Calculated properties

Task: estimate the LDA result for HfPdTe₄ in P-3m1.
Answer: N(E) within ~0.2 eV of EF 0.347 states/eV per atom

Q: What does r2SCAN+U give for Mg30NiFeO32 in P4/mmm?
A: The nickel electric field gradient (Vzz) is 0.35 ×10²¹ V/m², the EFG asymmetry parameter η at the Ni site is 0.00, the size of the Ni NMR quadrupolar coupling CQ is 1.36 MHz, the highest pure quadrupole resonance frequency of nickel is 0.678 MHz, the iron electric field gradient (Vzz) is 18.2 ×10²¹ V/m² and the EFG asymmetry parameter η at the Fe site is 0.00.

Task: estimate the r2SCAN+U result for CrInO₄ in Cmcm.
Answer: indium 5s occupation number per atom 0.5, occupied In 5s band center relative to the valence band maximum -6.70 eV, indium 5p occupation number per atom 0.6, occupied In 5p band center relative to the valence band maximum -5.17 eV, chromium 3d occupation number per atom 3.9 and occupied Cr 3d band center relative to the valence band maximum -4.72 eV

Q: What does SCAN give for Al₅CdFe in Ama2?
A: The N(E) within ~0.4 eV of EF is 0.322 states/eV per atom.